Calculations on Ba2Au6AlBi in R-3m with r2SCAN meta-GGA yield a computed band gap of 0.00 eV.